crystal & symmetry & functional & result \\
\hline
rhombohedral AcCmN$_{2}$ & R$\bar{3}$m, #166 & DFT-r2SCAN & plasma frequency 0.83 eV; rms Fermi velocity 3.34 ×10⁵ m/s; resistivity times mean free path 264 ×10⁻¹⁶ Ω m²; lowest plasma frequency 0.75 eV; highest plasma frequency 0.87 eV; resistivity times mean free path along best axis 242 ×10⁻¹⁶ Ω m² \\
G-phase V$_{6}$Ni$_{16}$Si$_{7}$ & - & DFT-r2SCAN & plasma frequency 1.84 eV; rms Fermi velocity 1.52 ×10⁵ m/s; resistivity times mean free path 24.1 ×10⁻¹⁶ Ω m²; spin polarisation of current 6 % \\
cubic La$_{3}$Pt$_{6}$Zn$_{2}$ & Im$\bar{3}$m, #229 & DFT-r2SCAN & plasma frequency 2.76 eV; rms Fermi velocity 3.57 ×10⁵ m/s; resistivity times mean free path 24.8 ×10⁻¹⁶ Ω m² \\
monoclinic ordered Ba$_{1.5}$Ca$_{0.5}$Pt & C2/m, #12 & r²SCAN+rVV10 & plasma frequency 2.01 eV; rms Fermi velocity 3.87 ×10⁵ m/s; resistivity times mean free path 49.6 ×10⁻¹⁶ Ω m²; lowest plasma frequency 1.79 eV; highest plasma frequency 2.14 eV; resistivity times mean free path along best axis 44.3 ×10⁻¹⁶ Ω m² \\
hexagonal YNi$_{3}$B$_{2}$ & P6/mmm, #191 & DFT-r2SCAN & plasma frequency 5.19 eV; rms Fermi velocity 4.15 ×10⁵ m/s; resistivity times mean free path 9.07 ×10⁻¹⁶ Ω m²; lowest plasma frequency 4.50 eV; highest plasma frequency 6.35 eV; resistivity times mean free path along best axis 7.67 ×10⁻¹⁶ Ω m² \\
LaPtCuAl5 & Imm2 & DFT-r2SCAN & plasma frequency 4.43 eV; rms Fermi velocity 6.62 ×10⁵ m/s; resistivity times mean free path 17.4 ×10⁻¹⁶ Ω m²; lowest plasma frequency 4.09 eV; highest plasma frequency 4.83 eV; resistivity times mean free path along best axis 14.8 ×10⁻¹⁶ Ω m² \\
tetragonal Sc$_{3}$Ni$_{2}$Ru & P4/mmm, #123 & DFT-r2SCAN & plasma frequency 4.50 eV; rms Fermi velocity 4.60 ×10⁵ m/s; resistivity times mean free path 12.1 ×10⁻¹⁶ Ω m²; lowest plasma frequency 4.47 eV; highest plasma frequency 4.52 eV; resistivity times mean free path along best axis 11.8 ×10⁻¹⁶ Ω m² \\
Ca2Cu3AuSn4 & P-4m2 & DFT-r2SCAN & plasma frequency 5.66 eV; rms Fermi velocity 8.79 ×10⁵ m/s; resistivity times mean free path 13.9 ×10⁻¹⁶ Ω m²; lowest plasma frequency 5.11 eV; highest plasma frequency 5.91 eV; resistivity times mean free path along best axis 12.6 ×10⁻¹⁶ Ω m² \\
monoclinic Y$_{3}$Pt$_{4}$Ga$_{7}$ & C2/m, #12 & DFT-r2SCAN & plasma frequency 3.69 eV; rms Fermi velocity 4.72 ×10⁵ m/s; resistivity times mean free path 18.3 ×10⁻¹⁶ Ω m²; lowest plasma frequency 2.61 eV; highest plasma frequency 4.92 eV; resistivity times mean free path along best axis 10.7 ×10⁻¹⁶ Ω m² \\
Cs2CdF5 & P4/mmm & DFT-r2SCAN & plasma frequency 0.69 eV; rms Fermi velocity 1.04 ×10⁵ m/s; resistivity times mean free path 125 ×10⁻¹⁶ Ω m²; lowest plasma frequency 0.45 eV; highest plasma frequency 1.00 eV; resistivity times mean free path along best axis 76.5 ×10⁻¹⁶ Ω m² \\
EuOs2P2 & I4/mmm & DFT-r2SCAN & plasma frequency 3.64 eV; rms Fermi velocity 4.42 ×10⁵ m/s; resistivity times mean free path 17.4 ×10⁻¹⁶ Ω m²; lowest plasma frequency 3.52 eV; highest plasma frequency 3.87 eV; resistivity times mean free path along best axis 14.8 ×10⁻¹⁶ Ω m² \\
orthorhombic Ce$_{2}$AcPt$_{4}$ & Immm, #71 & DFT-r2SCAN & plasma frequency 2.58 eV; rms Fermi velocity 2.09 ×10⁵ m/s; resistivity times mean free path 20.1 ×10⁻¹⁶ Ω m²; lowest plasma frequency 2.49 eV; highest plasma frequency 2.69 eV; resistivity times mean free path along best axis 17.7 ×10⁻¹⁶ Ω m² \\
monoclinic Sr$_{2}$PtBr & P2$_{1}$/m, #11 & r²SCAN+rVV10 & plasma frequency 2.40 eV; rms Fermi velocity 4.22 ×10⁵ m/s; resistivity times mean free path 38.4 ×10⁻¹⁶ Ω m²; lowest plasma frequency 1.23 eV; highest plasma frequency 3.12 eV; resistivity times mean free path along best axis 23.2 ×10⁻¹⁶ Ω m² \\
ZrPdCu2 & Pmmn & DFT-r2SCAN & plasma frequency 3.82 eV; rms Fermi velocity 4.27 ×10⁵ m/s; resistivity times mean free path 16.2 ×10⁻¹⁶ Ω m²; lowest plasma frequency 2.93 eV; highest plasma frequency 4.99 eV; resistivity times mean free path along best axis 9.86 ×10⁻¹⁶ Ω m² \\
YPt2Cu3 & P6/mmm & DFT-r2SCAN & plasma frequency 4.74 eV; rms Fermi velocity 7.20 ×10⁵ m/s; resistivity times mean free path 16.9 ×10⁻¹⁶ Ω m²; lowest plasma frequency 4.20 eV; highest plasma frequency 5.68 eV; resistivity times mean free path along best axis 12.4 ×10⁻¹⁶ Ω m² \\
hexagonal MgV$_{4}$AlC$_{2}$ & P$\bar{6}$m2, #187 & DFT-r2SCAN & plasma frequency 2.86 eV; rms Fermi velocity 2.50 ×10⁵ m/s; resistivity times mean free path 17.4 ×10⁻¹⁶ Ω m²; lowest plasma frequency 1.81 eV; highest plasma frequency 3.26 eV; resistivity times mean free path along best axis 13.9 ×10⁻¹⁶ Ω m² \\